Computed values

At the r2SCAN with HSE06 band edges level, V_Zn in Sr2Zn2As3 (C2/m, monoclinic) (Wyckoff 4i, x = 0.46, y = 0, z = 0.19, growth conditions giving the defect its lowest formation energy) (remark: further charges may be stable) shows a defect formation enthalpy with the Fermi energy at midgap of 0.44 eV. According to r2SCAN+rVV10, Rb3LiTh2Te6 (C2/m, monoclinic) has an occupation n_4p per Rb atom of 6.0, a VBM-referenced center of mass of the occupied Rb 4p partial DOS of -10.69 eV, an occupation n_6d per Th atom of 2.4, an occupation n_5f per Th atom of 0.6, a VBM-referenced center of mass of the occupied Th 5f partial DOS of -0.58 eV and an occupation n_5s per Te atom of 1.7. At the Boltzmann equation in r2SCAN+rVV10, with I's mass set to 35.5 level, Zn2SbI (I-42d, tetragonal) (temperature: 300, mass of: I, mass: 35.5) shows an off-diagonal share of the phonon thermal conductivity at 300 K from r2SCAN Boltzmann transport with one atomic species assigned a different mass of 16.75 %, a Γ_4ph/Γ_total of heat-carrying phonons at 300 K (r2SCAN, BTE, mass of one element changed) of 26.7 %, a mean free path Λ_50 at which the normalized cumulative κ_lat reaches 0.5 (r²SCAN BTE, one element's mass modified, T = 300 K) of 26.3 nm, a r2SCAN phonon thermal conductivity in the a direction at 300 K from Boltzmann transport theory with one element's mass artificially altered of 0.88 W m⁻¹ K⁻¹, a κ_l,b (300 K, BTE, r2SCAN, mass substitution on one element) of 0.88 W m⁻¹ K⁻¹ and a lattice thermal conductivity along the c axis at 300 K (BTE, r2SCAN, one element's mass modified) of 0.97 W m⁻¹ K⁻¹. At the r²SCAN level, YBi7V24O72 (C2, monoclinic) shows a crystallographic density D_x of 4.12 g cm⁻³, a formation energy with respect to competing phases of 48 meV/atom and a cohesion energy of 5.57 eV atom⁻¹. At the r2SCAN + SOC level, Na3FeH7 (P42/mnm, tetragonal) shows a valence-band spin splitting of 0.00 meV, a valence-band spin-splitting constant of 0.00 eV Å, a spin-splitting energy ΔE (CB) of 0.00 meV and a conduction band spin splitting parameter α_c of 0.00 eV Å. According to r2SCAN+rVV10, MgGeN2(010) covered by t-ZrO2(100) has a work of separation (WoS) of 1.71 J m-2, a shortest interatomic distance across the interface of 1.86 Å and an interface dipole potential step ΔV of -1.48 eV. At the r2SCAN+rVV10 level, CrTiSe4 (P2/m, monoclinic) (remark: metallic, and in good metals electrons carry most of the heat) shows a B/G of 2.34, a compressional wave velocity of 3.30 km/s, a transverse speed of sound of 1.72 km/s, an average sound speed v_avg of 1.92 km/s, a Θ_D of 205 K and a κ_L,min of 0.48 W m⁻¹ K⁻¹. At the r²SCAN level, Ni14CuIn (Amm2) shows a magnetisation μ_0M of 0.59 T and a spin polarisation at the Fermi level of -67 %. At the r²SCAN level, V2WPt8 (C2/m, monoclinic) shows a magnetic moment per atom of 0.00 μB/atom. At the r2SCAN+U level, CdFe4V2O12 (P63/mmc) shows a G-modulus of 44 GPa and a tensile modulus of 119 GPa. According to r2SCAN+U, MgTaMoO6 (P42nm, tetragonal) has a main component V_zz of the EFG tensor at Mg of -1.28 ×10²¹ V/m², a η_Q(Mg) of 0.50, a Mg NQCC (absolute value) of 6.14 MHz, a highest pure quadrupole resonance frequency of magnesium of 1.76 MHz, a main component V_zz of the EFG tensor at Ta of 22.2 ×10²¹ V/m² and a η_Q(Ta) of 0.72. At the r²SCAN level, LiSc3Ru2 (P4/mmm, tetragonal) shows a product of resistivity and electron mean free path along the least favourable axis of 17.8 ×10⁻¹⁶ Ω m². According to r2SCAN+rVV10, PbSe(100) covered by AgAlSe2(101) has a work of separation (WoS) of 0.49 J m-2, a shortest interatomic distance across the interface of 2.45 Å and an interface dipole potential step ΔV of 1.35 eV. According to r²SCAN, LuCoIr2B2 (Cmmm, orthorhombic) has a Co NQCC (absolute value) of 13.1 MHz, a highest pure quadrupole resonance frequency of cobalt of 2.75 MHz and a η_Q(B) of 0.11. At the HSE06 level, BaSrLuBiO6 (Pc, monoclinic) shows a calculated smallest valence-to-conduction band separation at the same k-point of 3.64 eV. According to r2SCAN+rVV10, TlCuTe (P-6m2, hexagonal) has a volume-normalized absorption cross section of a small nanosphere in water (400–700 nm) of 5.3 μm²/μm³ and a volume-normalized absorption cross section of a small nanosphere in water (700–1350 nm) of 0.37 μm²/μm³.